{"formula": "Au4InGe", "sg": "C2/m", "xc": "r2SCAN", "Ge 4s orbital occupancy per atom": 1.6, "centroid of the occupied Ge 4s PDOS (E_F = 0) [eV]": -8.61, "Ge 4p orbital occupancy per atom": 2.8, "centroid of the occupied Ge 4p PDOS (E_F = 0) [eV]": -4.08}
{"formula": "Tl₃IrF₆", "sg": "#71", "xc": "r2SCAN", "F 2p orbital occupancy per atom": 5.6, "occupied F 2p band center relative to the valence band maximum [eV]": -5.04}
{"formula": "C₁₈H₃₂N₄O₄", "sg": "#2", "xc": "r2SCAN+rVV10", "C 2p orbital occupancy per atom": 2.8, "occupied C 2p band center relative to the valence band maximum [eV]": -4.13, "H 1s orbital occupancy per atom": 0.7, "occupied H 1s band center relative to the valence band maximum [eV]": -4.83, "O 2p orbital occupancy per atom": 4.7, "occupied O 2p band center relative to the valence band maximum [eV]": -2.54}
{"formula": "BaP₄O₁₁", "sg": "#14", "xc": "r2SCAN", "Ba 5p orbital occupancy per atom": 5.9, "occupied Ba 5p band center relative to the valence band maximum [eV]": -9.29, "P 3p orbital occupancy per atom": 1.2, "occupied P 3p band center relative to the valence band maximum [eV]": -5.76, "O 2p orbital occupancy per atom": 5.0, "occupied O 2p band center relative to the valence band maximum [eV]": -2.85}
{"formula": "FePd₂Cu₅", "sg": "#55", "xc": "r2SCAN", "Fe 3d orbital occupancy per atom": 6.5, "centroid of the occupied Fe 3d PDOS (E_F = 0) [eV]": -3.77, "Pd 4d orbital occupancy per atom": 9.4, "centroid of the occupied Pd 4d PDOS (E_F = 0) [eV]": -3.41, "Cu 3d orbital occupancy per atom": 9.8, "centroid of the occupied Cu 3d PDOS (E_F = 0) [eV]": -2.71}
{"formula": "BaCu₂SnSeS₃", "sg": "#1", "xc": "r2SCAN+rVV10", "Sn 5p orbital occupancy per atom": 2.0, "Se 4p orbital occupancy per atom": 4.8, "occupied Se 4p band center relative to the valence band maximum [eV]": -2.73, "S 3p orbital occupancy per atom": 4.9, "occupied S 3p band center relative to the valence band maximum [eV]": -3.43}
{"formula": "C₁₀H₁₃AgO₂S₂", "sg": "#2", "xc": "r2SCAN+rVV10", "O 2p orbital occupancy per atom": 4.7, "occupied O 2p band center relative to the valence band maximum [eV]": -3.73, "S 3p orbital occupancy per atom": 3.9, "occupied S 3p band center relative to the valence band maximum [eV]": -3.53}
{"formula": "CuIn", "sg": "#191", "xc": "r2SCAN", "Cu 3d orbital occupancy per atom": 9.7, "centroid of the occupied Cu 3d PDOS (E_F = 0) [eV]": -3.56, "In 5s orbital occupancy per atom": 1.3, "centroid of the occupied In 5s PDOS (E_F = 0) [eV]": -5.77, "In 5p orbital occupancy per atom": 2.3, "centroid of the occupied In 5p PDOS (E_F = 0) [eV]": -3.44}